First-principles data

DFT-r2SCAN run on Sc2ZrMoO8 (Cmmm, #65) finished: unit cell volume (24 atoms) = 288.2 Å³
DFT-r2SCAN run on Sc2O (P-3m1, #164) finished: conventional cell volume = 47.04 Å³, number of formula units Z = 1
AM05 run on GaAl3Sb2As2 (Amm2, #38) finished: unit cell volume = 419.3 Å³, number of atoms in the cell = 16, volume per atom = 26.20 Å³
PET-OMat-S (machine-learned potential) run on RuFeTe2Se2 (P2/m, #10) finished: volume of the conventional unit cell = 120.4 Å³, number of formula units Z = 1
SevenNet-0 (machine-learned potential) run on Sr4AuIn3 (Pmm2, #25) finished: volume of the conventional unit cell = 279.6 Å³, number of formula units Z = 1
DFT-HSE06 run on Ba4N2S (Fd-3m, #227) finished: volume of the unit cell (Z = 8) = 1739 Å³
PET-OMat-S (machine-learned potential) run on Ga3AlN4 (P3m1) finished: unit cell volume = 91.76 Å³, number of atoms in the cell = 8
r²SCAN+rVV10 run on C15H22O2 (P21) finished: cell volume V = 620.9 Å³, number of formula units Z = 2
rigid-ion Morse (force field) run on GeSiO4 (P63mc, #186) finished: cell volume = 226.3 Å³, number of formula units Z = 2
DFT (LDA) run on Cs2HgSe2 (Pbam, #55) finished: unit cell volume = 370.9 Å³, number of atoms in the cell = 10
DFT-PBEsol run on In3GaP4 (P-43m) finished: volume of the conventional unit cell = 191.7 Å³, number of formula units Z = 1
DFT-r2SCAN run on LiMo3S3 (P63/m) finished: unit-cell volume = 286.3 Å³, number of atoms in the cell = 14, volume per atom = 20.45 Å³
r²SCAN+rVV10 run on InSiSe3 (R-3, #148) finished: cell volume (hexagonal axes, Z = 6) = 748.8 Å³
r²SCAN+rVV10 run on TiSn2PtS8 (Cm) finished: unit cell volume = 509.8 Å³, number of formula units Z = 2
rigid-ion Morse (force field) run on SrCaSc4O8 (F-43m, #216) finished: volume of the unit cell = 781.7 Å³, number of formula units Z = 4
DFT-PBEsol run on FePtPdNi (Pmm2, #25) finished: unit cell volume (Z = 3) = 156.8 Å³, volume per atom = 13.07 Å³
DFT-PBEsol run on Sc6Zn6SnSi2 (C2/m, #12) finished: volume of the unit cell = 515.9 Å³, number of formula units Z = 2
DFT-r2SCAN run on MgNi2P (Pnma) finished: unit-cell volume (16 atoms) = 200.8 Å³
DFT-HSE06 run on YPdHgGe2 (I-4m2, #119) finished: unit cell volume (Z = 2) = 196.5 Å³
PET-OMat-S+D3(BJ) (machine-learned potential) run on CsAuTe (Pmma) finished: unit cell volume = 235.1 Å³, number of atoms in the cell = 6, volume per atom = 39.18 Å³
DFT-r2SCAN run on Fe11Co5 (P4/mmm, #123) finished: unit cell volume (16 atoms) = 183.0 Å³
PBEsol+D3(BJ) run on Al3NP2 (P3m1, #156) finished: cell volume V = 99.94 Å³, number of formula units Z = 1
DFT-r2SCAN run on Zn6SSe2Te3 (Amm2, #38) finished: volume of the unit cell (Z = 4) = 1200 Å³
GFN1-xTB (tight binding) run on Sn2GeSi (C2/m, #12) finished: volume of the conventional unit cell (16 atoms) = 435.0 Å³
DFT-r2SCAN run on Pb3CdSe2Te2 (R-3m, #166) finished: unit cell volume (hexagonal axes, Z = 3) = 725.9 Å³, volume per atom = 30.25 Å³
RPBE run on NiGa2 (P-3m1, #164) finished: volume of the conventional unit cell (3 atoms) = 45.26 Å³
MS0 run on YIrAs (I41md) finished: cell volume (12 atoms) = 239.2 Å³, volume per atom = 19.93 Å³
DFT-PBE run on ZnInAlO4 (R3m, #160) finished: unit-cell volume (hexagonal axes) = 244.0 Å³, number of formula units Z = 3
WC run on Mg3ZnSe4 (P3m1, #156) finished: volume of the unit cell = 205.9 Å³, number of formula units Z = 1
DFT-r2SCAN run on VFe3Si2 (P-3m1, #164) finished: cell volume V (6 atoms) = 64.74 Å³
r²SCAN+rVV10 run on AuTeBr7 (P-1, #2) finished: unit cell volume (Z = 2) = 590.6 Å³
DFT-PBEsol run on TiSO5 (Pnma, #62) finished: unit cell volume (Z = 4) = 384.6 Å³, volume per atom = 13.74 Å³